Computed values

La₃O₃Se [R3̄] by r²SCAN → in-plane electron effective mass m*ab 0.83 m_e, electron mass parallel to the c-axis 1.2 m_e
C10H8FNO2S [P-1] by r2SCAN+rVV10 → me* (9° from [011]) 3.8 m_e, effective electron mass at 5° to the a* axis 7.5 m_e, me* (11° from [011̄]) 20 m_e